When CuCdF4 [I4/mcm] is calculated with r2SCAN+U, the shear modulus is 36 GPa and the Young's modulus is 98 GPa.

When La2AgP2O [C2/m] is calculated with HSE06+SOC, the undoped Seebeck coefficient (300 K) is -129 μV/K, the undoped Seebeck coefficient (600 K) is -18 μV/K and the undoped Seebeck coefficient (900 K) is 11 μV/K.